First-principles data

r2SCAN+rVV10 gives rhombohedral K4ZnP2 (space group R-3m) a G-modulus of 9.0 GPa, a tensile modulus of 23.3 GPa, a Poisson's coefficient ν of 0.30, a theoretical density of 2.01 g/cc, a bulk modulus of elasticity of 19.4 GPa and a universal elastic anisotropy (A_U) of 1.6.